With the Bethe-Salpeter equation (on r²SCAN's bands), we obtain for Sn2Cs4Br3Cl9 (P4mm) (gap: G0W0) a lowest singlet exciton binding energy from the Bethe–Salpeter equation of 1.292 eV, an energy offset ΔE of the lowest optically bright exciton from the lowest singlet state of 378 meV, a total oscillator strength density of the lowest-lying bright exciton of 0.09 per nm³, a lowest bright exciton oscillator strength for optimally polarised light of 0.1 per nm³ and a singlet–triplet exchange splitting of the lowest exciton of 219.7 meV.